YPt₄GaAl₂ in No. 166 was studied in r²SCAN, where its plasma frequency equals 5.07 eV, its rms Fermi velocity equals 9.03 ×10⁵ m/s, its resistivity times mean free path equals 17.7 ×10⁻¹⁶ Ω m², its lowest plasma frequency equals 3.44 eV, its highest plasma frequency equals 5.71 eV and its resistivity times mean free path along best axis equals 13.9 ×10⁻¹⁶ Ω m².